DFT results

Rb2LiLaI6 (I4/m); r2SCAN+rVV10; net magnetic moment: 0.00 μB/formula unit